formula	space group	theory	anisotropic Eliashberg T$_c$ [K]
TiCrAs	P$\bar{6}$2m	anisotropic Eliashberg theory in PBEsol	0.0